1. BaGa4Sn12 (space group Im-3): DFT (r2SCAN) Ba-5d N(E_F) per eV per Ba atom 0.22, Ga-4s N(E_F) per eV per Ga atom 0.058, Ga-4p N(E_F) per eV per Ga atom 0.19, Sn-5s N(E_F) per eV per Sn atom 0.082, Sn-5p N(E_F) per eV per Sn atom 0.46
2. Y2RhZn6 (space group P-3m1): DFT (r2SCAN) plasma frequency ω_p 3.92 eV, rms band velocity at the Fermi level 4.25 ×10⁵ m/s, figure of merit ρ_0λ 15.0 ×10⁻¹⁶ Ω m², min. plasma freq. 3.83 eV, ω_p,max 4.09 eV, resistivity × MFP along the best axis 13.1 ×10⁻¹⁶ Ω m²
3. CaMgGe2 (space group Pnma): DFT (r2SCAN) density of states at the Fermi level 0.46 per eV per atom
4. Ti2InN(0001)/Cu3PSe4(110): r²SCAN+rVV10 with HSE06 band edges (remark: this method failed a lab check: a barrier's change between two metals on one substrate) n-SBH 0.80 eV, p-SBH 0.27 eV
5. Ag2GeTeS2 (space group Imm2): r²SCAN+rVV10 and r²SCAN Froehlich coupling parameter of the electron polaron 0.231, E_b (electron polaron) 5.1 meV, electron effective mass including polaronic renormalisation 0.11 mₑ, Frohlich coupling strength for holes 0.444, hole polaron binding energy 9.5 meV, mean longitudinal optical phonon energy 23 meV
6. rhombohedral B4C (space group R-3m): r²SCAN+D3 a-axis lattice constant 5.617 angstrom, unit-cell parameter c 12.041 angstrom [measured: a = 5.631, c = 12.144 Å (rhombohedral)]
7. AgBiGe2Se6 (space group C2/c): r²SCAN+rVV10 mean net atomic charge of Ag from Bader analysis 0.39 e, mean net atomic charge of Bi from Bader analysis 1.17 e, mean net atomic charge of Ge from Bader analysis 1.01 e, mean net atomic charge of Se from Bader analysis -0.60 e
8. Cs2Np2(PO4)F7 (space group P21/c): DFT (r2SCAN) volume 16.4 A^3/atom